Within HSE06, the Ag interstitial in non-crystalline Al2SiO5 (mean of the individual site values) (remark: this method failed its lab check; a learned potential made the glass; HSE06 spreads holes too much in silica; only 3 of 6 sites gave a value) is found to have a U_eff (q = +1) of 4.65 eV.
Within HSE06, a Mn dopant on an In site in non-crystalline In2O3 (mean of the individual site values) (remark: this method failed its lab check; a learned potential made the glass) is found to have a U_eff (q = 0) of 1.21 eV.
C on O's site in amorphous La2O3 (mean over sites) was studied in HSE06 (remark: this method failed its lab check; a learned potential made the glass), where its U_eff (q = +1) equals 0.39 eV, its U_eff (q = 0) equals 0.07 eV and its U_eff (q = -1) equals -0.29 eV.
Zr on La's site in amorphous La2Si2O7 (mean over sites) was studied in HSE06 (remark: this method failed its lab check; a learned potential made the glass), where its U_eff (q = 0) equals -0.06 eV.
A Mo dopant on a Si site in non-crystalline SiO2 (mean of the individual site values) was studied in HSE06 (remark: this method failed its lab check; a learned potential made the glass; HSE06 spreads holes too much in silica), where its U_eff (q = +1) equals 1.94 eV and its U_eff (q = 0) equals 2.50 eV.
A Sb dopant on an Al site in non-crystalline Al2MgO4 (mean of the individual site values) was studied in HSE06 (remark: this method failed its lab check; a learned potential made the glass), where its U_eff (q = +1) equals -0.82 eV and its U_eff (q = 0) equals 3.00 eV.
Within HSE06, a vanadium dopant on a Zr site in non-crystalline Zr2Al2O7 (mean of the individual site values) (remark: this method failed its lab check; a learned potential made the glass) is found to have a U_eff (q = 0) of 0.98 eV and a U_eff (q = -1) of 1.61 eV.
Within HSE06, Sn on Sc's site in amorphous Sc2O3 (mean over sites) (remark: this method failed its lab check; a learned potential made the glass) is found to have a U_eff (q = 0) of -1.11 eV.
Within HSE06, C on N's site in amorphous AlN (mean over sites) (remark: this method failed its lab check in oxides; a learned potential made the glass) is found to have a U_eff (q = +1) of 0.69 eV and a U_eff (q = 0) of -0.01 eV.
Interstitial B in amorphous HfSiO4 (mean over sites) was studied in HSE06 (remark: this method failed its lab check; a learned potential made the glass), where its U_eff (q = +2) equals -1.68 eV.
Ir on Ti's site in amorphous TiO2 (mean over sites) was studied in HSE06 (remark: this method failed its lab check; a learned potential made the glass), where its U_eff (q = 0) equals 0.36 eV, its U_eff (q = -1) equals 1.16 eV and its U_eff (q = -2) equals -0.01 eV.